ZnIrCl6 (zinc iridium chloride) [C2] by r2SCAN+rVV10 → plasma frequency 1.07 eV, rms Fermi velocity 1.29 ×10⁵ m/s, resistivity times mean free path 59.8 ×10⁻¹⁶ Ω m², lowest plasma frequency 0.94 eV, highest plasma frequency 1.17 eV, resistivity times mean free path along best axis 52.3 ×10⁻¹⁶ Ω m²
PdSnGe (palladium tin germanide) [F-43m] by r2SCAN → plasma frequency 6.60 eV, rms Fermi velocity 9.98 ×10⁵ m/s, resistivity times mean free path 11.5 ×10⁻¹⁶ Ω m²
MgNiRh4Ga2 [P4/mmm] by r2SCAN → plasma frequency 4.05 eV, rms Fermi velocity 5.69 ×10⁵ m/s, resistivity times mean free path 21.4 ×10⁻¹⁶ Ω m², lowest plasma frequency 3.75 eV, highest plasma frequency 4.19 eV, resistivity times mean free path along best axis 20.1 ×10⁻¹⁶ Ω m²
PdAl4Si [R-3m] by r2SCAN → plasma frequency 5.82 eV, rms Fermi velocity 8.81 ×10⁵ m/s, resistivity times mean free path 13.6 ×10⁻¹⁶ Ω m², lowest plasma frequency 3.86 eV, highest plasma frequency 6.59 eV, resistivity times mean free path along best axis 10.9 ×10⁻¹⁶ Ω m²
Y2MgPd4Ge3 (yttrium magnesium palladium germanide) [P-4m2] by r2SCAN → plasma frequency 4.04 eV, rms Fermi velocity 4.79 ×10⁵ m/s, resistivity times mean free path 15.0 ×10⁻¹⁶ Ω m², lowest plasma frequency 3.18 eV, highest plasma frequency 4.40 eV, resistivity times mean free path along best axis 12.4 ×10⁻¹⁶ Ω m²
CaScOsO6 (calcium scandium osmium oxide) [P-31c] by r2SCAN → plasma frequency 0.55 eV, rms Fermi velocity 0.83 ×10⁵ m/s, resistivity times mean free path 143 ×10⁻¹⁶ Ω m², lowest plasma frequency 0.51 eV, highest plasma frequency 0.57 eV, resistivity times mean free path along best axis 134 ×10⁻¹⁶ Ω m²
L12 HoAl3 by r2SCAN → plasma frequency 6.17 eV, rms Fermi velocity 10.2 ×10⁵ m/s, resistivity times mean free path 14.0 ×10⁻¹⁶ Ω m²
ZrPdAuAl [P63mc] by r2SCAN → plasma frequency 3.23 eV, rms Fermi velocity 3.26 ×10⁵ m/s, resistivity times mean free path 18.0 ×10⁻¹⁶ Ω m², lowest plasma frequency 2.58 eV, highest plasma frequency 3.52 eV, resistivity times mean free path along best axis 16.7 ×10⁻¹⁶ Ω m²
Ni5SnTe2 (nickel tin telluride) [I4/mmm] by r2SCAN+rVV10 → plasma frequency 3.11 eV, rms Fermi velocity 3.84 ×10⁵ m/s, resistivity times mean free path 20.9 ×10⁻¹⁶ Ω m², lowest plasma frequency 1.01 eV, highest plasma frequency 3.74 eV, resistivity times mean free path along best axis 14.5 ×10⁻¹⁶ Ω m²
As3 Ge1 Pt4 Sr2 [P-4m2] by r2SCAN → plasma frequency 4.25 eV, rms Fermi velocity 5.01 ×10⁵ m/s, resistivity times mean free path 15.1 ×10⁻¹⁶ Ω m², lowest plasma frequency 2.89 eV, highest plasma frequency 4.79 eV, resistivity times mean free path along best axis 12.0 ×10⁻¹⁶ Ω m²
intermetallic Sc2Ag3Zn4 [P-3m1] by r2SCAN → plasma frequency 4.05 eV, rms Fermi velocity 5.74 ×10⁵ m/s, resistivity times mean free path 18.3 ×10⁻¹⁶ Ω m², lowest plasma frequency 3.68 eV, highest plasma frequency 4.22 eV, resistivity times mean free path along best axis 16.6 ×10⁻¹⁶ Ω m²
La2AlSi2 (lanthanum aluminum silicide) [P4/mbm] by r2SCAN → plasma frequency 3.20 eV, rms Fermi velocity 4.60 ×10⁵ m/s, resistivity times mean free path 23.4 ×10⁻¹⁶ Ω m², lowest plasma frequency 3.06 eV, highest plasma frequency 3.47 eV, resistivity times mean free path along best axis 19.2 ×10⁻¹⁶ Ω m²
intermetallic YAu5 [Cm] by r2SCAN → plasma frequency 3.51 eV, rms Fermi velocity 4.21 ×10⁵ m/s, resistivity times mean free path 18.8 ×10⁻¹⁶ Ω m², lowest plasma frequency 3.32 eV, highest plasma frequency 3.66 eV, resistivity times mean free path along best axis 16.8 ×10⁻¹⁶ Ω m²
La6InBi2Te3 (lanthanum indium bismuth telluride) [C2/m] by r2SCAN+rVV10 → plasma frequency 2.28 eV, rms Fermi velocity 4.25 ×10⁵ m/s, resistivity times mean free path 43.0 ×10⁻¹⁶ Ω m², lowest plasma frequency 2.15 eV, highest plasma frequency 2.38 eV, resistivity times mean free path along best axis 39.8 ×10⁻¹⁶ Ω m²
intermetallic Ca3Pd2Pt [P4/mmm] by r2SCAN → plasma frequency 3.96 eV, rms Fermi velocity 6.88 ×10⁵ m/s, resistivity times mean free path 23.4 ×10⁻¹⁶ Ω m², lowest plasma frequency 3.66 eV, highest plasma frequency 4.51 eV, resistivity times mean free path along best axis 20.4 ×10⁻¹⁶ Ω m²
intermetallic LaMg16Al12 [R3m] by r2SCAN → plasma frequency 3.55 eV, rms Fermi velocity 5.65 ×10⁵ m/s, resistivity times mean free path 24.7 ×10⁻¹⁶ Ω m², lowest plasma frequency 3.49 eV, highest plasma frequency 3.64 eV, resistivity times mean free path along best axis 23.8 ×10⁻¹⁶ Ω m²
intermetallic Zr5Ru6Sn [Immm] by r2SCAN → plasma frequency 1.97 eV, rms Fermi velocity 4.34 ×10⁵ m/s, resistivity times mean free path 58.9 ×10⁻¹⁶ Ω m², lowest plasma frequency 1.85 eV, highest plasma frequency 2.17 eV, resistivity times mean free path along best axis 49.2 ×10⁻¹⁶ Ω m²
Cu2NiInS4 (copper nickel indium sulfide) [I-42m] by r2SCAN → plasma frequency 1.14 eV, rms Fermi velocity 2.05 ×10⁵ m/s, resistivity times mean free path 85.0 ×10⁻¹⁶ Ω m², lowest plasma frequency 1.05 eV, highest plasma frequency 1.18 eV, resistivity times mean free path along best axis 79.2 ×10⁻¹⁶ Ω m²
La2FeIr2 [Immm] by r2SCAN → plasma frequency 3.03 eV, rms Fermi velocity 3.38 ×10⁵ m/s, resistivity times mean free path 20.2 ×10⁻¹⁶ Ω m², lowest plasma frequency 2.69 eV, highest plasma frequency 3.43 eV, resistivity times mean free path along best axis 16.2 ×10⁻¹⁶ Ω m²
FeAlB (iron aluminum boride) [Pmma] by r2SCAN → plasma frequency 2.91 eV, rms Fermi velocity 3.14 ×10⁵ m/s, resistivity times mean free path 19.5 ×10⁻¹⁶ Ω m², lowest plasma frequency 2.26 eV, highest plasma frequency 3.57 eV, resistivity times mean free path along best axis 14.0 ×10⁻¹⁶ Ω m²
Ni2TiGa [P63/mmc] by r2SCAN → plasma frequency 4.11 eV, rms Fermi velocity 3.58 ×10⁵ m/s, resistivity times mean free path 11.1 ×10⁻¹⁶ Ω m², lowest plasma frequency 3.25 eV, highest plasma frequency 4.48 eV, resistivity times mean free path along best axis 9.72 ×10⁻¹⁶ Ω m²
Tl2Mn3O8 (thallium manganese oxide) [C2/m] by r2SCAN+U → plasma frequency 0.76 eV, rms Fermi velocity 1.61 ×10⁵ m/s, resistivity times mean free path 157 ×10⁻¹⁶ Ω m², lowest plasma frequency 0.23 eV, highest plasma frequency 1.01 eV, resistivity times mean free path along best axis 92.6 ×10⁻¹⁶ Ω m²
intermetallic Dy5Au2Bi [I4/mcm] by r2SCAN → plasma frequency 2.24 eV, rms Fermi velocity 2.50 ×10⁵ m/s, resistivity times mean free path 26.4 ×10⁻¹⁶ Ω m², lowest plasma frequency 2.06 eV, highest plasma frequency 2.55 eV, resistivity times mean free path along best axis 22.1 ×10⁻¹⁶ Ω m²
Bi1 C1 In1 Y4 [Cmcm] by r2SCAN → plasma frequency 1.13 eV, rms Fermi velocity 3.48 ×10⁵ m/s, resistivity times mean free path 143 ×10⁻¹⁶ Ω m², lowest plasma frequency 0.97 eV, highest plasma frequency 1.38 eV, resistivity times mean free path along best axis 111 ×10⁻¹⁶ Ω m²
CaMgNi3B (calcium magnesium nickel boride) [P6/mmm] by r2SCAN → plasma frequency 3.95 eV, rms Fermi velocity 4.44 ×10⁵ m/s, resistivity times mean free path 15.8 ×10⁻¹⁶ Ω m², lowest plasma frequency 3.26 eV, highest plasma frequency 5.05 eV, resistivity times mean free path along best axis 10.5 ×10⁻¹⁶ Ω m²
intermetallic YPt2GaAl [I-4m2] by r2SCAN → plasma frequency 6.17 eV, rms Fermi velocity 7.33 ×10⁵ m/s, resistivity times mean free path 9.84 ×10⁻¹⁶ Ω m², lowest plasma frequency 5.14 eV, highest plasma frequency 6.62 eV, resistivity times mean free path along best axis 8.29 ×10⁻¹⁶ Ω m²
Hf5Ru4Pd [P4/mmm] by r2SCAN → plasma frequency 4.04 eV, rms Fermi velocity 4.80 ×10⁵ m/s, resistivity times mean free path 15.6 ×10⁻¹⁶ Ω m², lowest plasma frequency 3.95 eV, highest plasma frequency 4.22 eV, resistivity times mean free path along best axis 13.9 ×10⁻¹⁶ Ω m²
Ni2RhZn [I4/mmm] by r2SCAN → plasma frequency 4.58 eV, rms Fermi velocity 4.02 ×10⁵ m/s, resistivity times mean free path 10.9 ×10⁻¹⁶ Ω m², lowest plasma frequency 4.04 eV, highest plasma frequency 4.82 eV, resistivity times mean free path along best axis 10.3 ×10⁻¹⁶ Ω m²
Sc2Zn3Ge3 [Pmmm] by r2SCAN → plasma frequency 5.54 eV, rms Fermi velocity 7.36 ×10⁵ m/s, resistivity times mean free path 13.0 ×10⁻¹⁶ Ω m², lowest plasma frequency 5.40 eV, highest plasma frequency 5.71 eV, resistivity times mean free path along best axis 12.4 ×10⁻¹⁶ Ω m²
intermetallic SrIr2Sn2 [P4/nmm] by r2SCAN → plasma frequency 3.60 eV, rms Fermi velocity 4.94 ×10⁵ m/s, resistivity times mean free path 19.9 ×10⁻¹⁶ Ω m², lowest plasma frequency 1.98 eV, highest plasma frequency 4.18 eV, resistivity times mean free path along best axis 14.8 ×10⁻¹⁶ Ω m²
CaAu8Sn3 [R3m] by r2SCAN → plasma frequency 3.10 eV, rms Fermi velocity 5.11 ×10⁵ m/s, resistivity times mean free path 28.6 ×10⁻¹⁶ Ω m², lowest plasma frequency 3.01 eV, highest plasma frequency 3.14 eV, resistivity times mean free path along best axis 28.3 ×10⁻¹⁶ Ω m²
HfZrTiRh [Imm2] by r2SCAN → plasma frequency 2.82 eV, rms Fermi velocity 2.79 ×10⁵ m/s, resistivity times mean free path 19.2 ×10⁻¹⁶ Ω m², lowest plasma frequency 2.25 eV, highest plasma frequency 3.28 eV, resistivity times mean free path along best axis 15.1 ×10⁻¹⁶ Ω m²